Within r2SCAN+rVV10, amorphous Si69Al17Ca14 oxynitride with 25% N (remark: a learned potential made the glass) is found to have a S_vib at T = 300 K of 1.64 k_B per atom and an E_ZPE of 99.4 meV/atom.
Within r2SCAN+rVV10, amorphous Ga₀.₂Ge₀.₄₄Se₀.₃₆ (remark: a learned potential made the glass) is found to have a S_vib at T = 300 K of 4.47 k_B per atom and an E_ZPE of 28.9 meV/atom.
Within r2SCAN+rVV10, amorphous Ge28Se49Te23 (remark: a learned potential made the glass) is found to have a S_vib at T = 300 K of 5.09 k_B per atom and an E_ZPE of 25.9 meV/atom.
amorphous Al57Mg33Si10 oxide was studied in r2SCAN+rVV10 (remark: a learned potential made the glass), where its S_vib at T = 300 K equals 1.70 k_B per atom and its E_ZPE equals 87.9 meV/atom.
Within r2SCAN+rVV10, amorphous Ge₀.₃Te₀.₂₁S₀.₄₉ (remark: a learned potential made the glass) is found to have a S_vib at T = 300 K of 4.22 k_B per atom and an E_ZPE of 36.5 meV/atom.
Within r2SCAN+rVV10, amorphous Zn56Si24In12Ga8 oxide (remark: a learned potential made the glass) is found to have a S_vib at T = 300 K of 2.45 k_B per atom and an E_ZPE of 73.1 meV/atom.
Within r2SCAN+rVV10, amorphous C50H50 at 1.738 g/cm³ (remark: a learned potential made the glass) is found to have a S_vib at T = 300 K of 0.634 k_B per atom and an E_ZPE of 240 meV/atom.
Within r2SCAN+rVV10, amorphous Y₀.₇₁Si₀.₂₉O₁.₆₄₅ (remark: a learned potential made the glass) is found to have a S_vib at T = 300 K of 2.30 k_B per atom and an E_ZPE of 73.6 meV/atom.
Within r2SCAN+rVV10, amorphous In₀.₆Ga₀.₃₅Sn₀.₀₅O₁.₅₃ (remark: a learned potential made the glass) is found to have a S_vib at T = 300 K of 2.56 k_B per atom and an E_ZPE of 64.1 meV/atom.
Within DFT-r2SCAN, amorphous Cu₀.₆₆Ni₀.₁₉P₀.₁₅ (remark: a learned potential made the glass) is found to have a S_vib at T = 300 K of 3.96 k_B per atom and an E_ZPE of 33.6 meV/atom.
amorphous Ga₀.₂₈Ge₀.₂₉Te₀.₂₆Se₀.₁₇ was studied in r2SCAN+rVV10 (remark: a learned potential made the glass), where its S_vib at T = 300 K equals 4.79 k_B per atom and its E_ZPE equals 26.3 meV/atom.
amorphous In₀.₉Mg₀.₁O₁.₄₅ was studied in r2SCAN+rVV10 (remark: a learned potential made the glass), where its S_vib at T = 300 K equals 2.66 k_B per atom and its E_ZPE equals 60.5 meV/atom.
Within r2SCAN+rVV10, amorphous Te₀.₉P₀.₁ (remark: a learned potential made the glass) is found to have a S_vib at T = 300 K of 5.98 k_B per atom and an E_ZPE of 19.0 meV/atom.
Within r2SCAN+rVV10, amorphous Al46Ba20Mg19Si15 oxynitride with 16% N (remark: a learned potential made the glass) is found to have a S_vib at T = 300 K of 2.06 k_B per atom and an E_ZPE of 82.3 meV/atom.
amorphous Si₀.₂₉Te₀.₃₁Se₀.₄ was studied in r2SCAN+rVV10 (remark: a learned potential made the glass), where its S_vib at T = 300 K equals 4.65 k_B per atom and its E_ZPE equals 34.5 meV/atom.
Within r2SCAN+rVV10, amorphous Si₀.₁₅As₀.₂₁Te₀.₆₄ (remark: a learned potential made the glass) is found to have a S_vib at T = 300 K of 5.35 k_B per atom and an E_ZPE of 25.3 meV/atom.